LaCu2Al5 (Immm) by r2SCAN => formation energy -0.4 eV/atom
LiAlH4 (I41/a) by PBEsol => formation energy -0.2 eV/atom [experimental value: LiAlH4 (P21/c): formation enthalpy = -116 kJ/mol, or -0.2 eV/atom]
SbP3S6 (Pmc21) by PET-OMAD-S (machine-learned potential) (remark: doubtful: it includes the strain energy of another functional's geometry) => formation energy -0.1 eV/atom
La1 Pd1 Sr2 (P4/nmm) by r2SCAN => formation energy -0.4 eV/atom
SrCdOS (P63mc) by r2SCAN => formation energy -1.9 eV/atom
In3 Nb1 (I4/mmm) by PET-OMat-S (machine-learned potential) => formation energy 0.1 eV/atom
Ag1 B3 Re2 (P-3m1) by r²SCAN+rVV10 => formation energy -0.2 eV/atom
AlGe3MoN5 (P-3m1) by r2SCAN => formation energy -0.5 eV/atom
Hg1 P1 Sb1 (P3m1) by r²SCAN+rVV10 => formation energy 0.1 eV/atom
Cs4 Mn1 S4 (P4₂/nmc) by r²SCAN+rVV10 => formation energy -1.2 eV/atom
Br1 C1 La1 N2 (P2₁/m) by PET-OMat-S (machine-learned potential) => formation energy -1.2 eV/atom
Li2 Nb1 O6 Ta1 (R3) by r2SCAN => formation energy -2.9 eV/atom
Bi2PtO5 (Immm), no spin by r²SCAN+rVV10 => formation energy -1.1 eV/atom
Cd1 Ge1 Sr1 (Pnma) by r2SCAN => formation energy -0.6 eV/atom
KSr2PuO6 (P21/c) by r2SCAN => formation energy -2.8 eV/atom
O4 Ti1 V2 (Fd-3m) by r2SCAN => formation energy -2.8 eV/atom